Task: estimate the DFT-r2SCAN result for antiperovskite Y3AlC.
Answer: mean linear expansion coefficient α at room temperature 7.119 ppm/°C, mode-averaged Grüneisen parameter at room temperature 1.119, molar heat capacity at constant pressure and 300 K 113.25 J/(mol K) and third-law entropy at 298.15 K 152.90 J/(mol K)